Calculated properties

crystal	space group	functional	result
CaBiF5	C2/c	r²SCAN	electron mass (along c) 0.66 m_e; electron mass (along b) 4.3 m_e
KMnInF₆	P3̄1c	r²SCAN+U	electron mass (in the ab plane) 0.60 m_e; electron mass (along c) 0.75 m_e